Simulation summary

Crystal, Space group, Method, Result
Ru4CuAl5, P-6m2, PBEsol, cell volume 137.0 Å³; number of atoms in the cell 10
In4AlP5, I-4, PET-OMat-S (machine-learned potential), conventional cell volume 502.8 Å³; number of formula units Z 2; volume per atom 25.14 Å³
Al3GaGeSb2Te, Cm, MACE-MPA-0 (machine-learned potential), cell volume V (Z = 2) 457.5 Å³
Cd3Be2S4Se, R3m, SG4, "volume of the unit cell (hexagonal axes, 30 atoms) 623.8 Å³; volume per atom 20.79 Å³"
Li2AcBSeS3, Cm, PBEsol, volume of the unit cell (16 atoms) 304.5 Å³; volume per atom 19.03 Å³
Zr3Te2, I4/mmm, r²SCAN, unit cell volume (Z = 2) 265.7 Å³; volume per atom 26.57 Å³
MnFe2Cl8, C2/m, r²SCAN+U+rVV10, volume of the unit cell (22 atoms) 506.0 Å³; volume per atom 23.00 Å³
RhTaO4, I41md, r²SCAN, cell volume V 269.3 Å³; number of formula units Z 4; volume per atom 11.22 Å³